Formula & Symmetry & Theory & Calculated energy gap of the non-polar reference [eV] \\
\hline
O13 Si3 Sr1 Y4 & #173 & r2SCAN & 4.43 \\
Na3MoO3F3 & R3 & r2SCAN & 2.39 \\